formula	functional	interfacial energy [J/m2]
LaPd5/Si(001) contact	DFT-r2SCAN	-1.08
CoSn2/3C-SiC(001) contact	DFT-r2SCAN	1.69
RuAl on ZnSe(001)	DFT-r2SCAN	0.79
Ti3AlC2/diamond(001) contact	DFT-r2SCAN	0.18
TaB2/AlGaN2(0001) contact	DFT-r2SCAN	-0.07
RhGe/Cd2SeTe(001) contact	DFT-r2SCAN	1.06
PdGa5 on c-BN(110)	DFT-r2SCAN	3.36
ZrSi2 on InAlAs2(001)	DFT-r2SCAN	-0.0539
Pt2Si/Si(110) contact, with W segregation	DFT-r2SCAN	0.87
TaIr/CdSe(10-10) contact	DFT-r2SCAN	1.01
RhTe/4H-SiC(0001) contact	DFT-r2SCAN	1.06
TiSi on Si(110), with segregated Pt	DFT-r2SCAN	0.86
ScCu2Ga/Cd2SeTe(001) contact	DFT-r2SCAN	-0.24
V3Pt/ZnTe(001) contact	DFT-r2SCAN	1.33
Cr/In2AsP(001) contact	DFT-r2SCAN	1.10
Ru2Si/α-Ga2O3(11-20) contact	DFT-r2SCAN	0.01
VZn3/AlN(0001) contact	DFT-r2SCAN	1.56
ZrGe2 on ZnS(110)	DFT-r2SCAN	0.08
Hf2Si on Si(110), with segregated B	DFT-r2SCAN	0.98
CoSn2/AlSb(110) contact	DFT-r2SCAN	0.51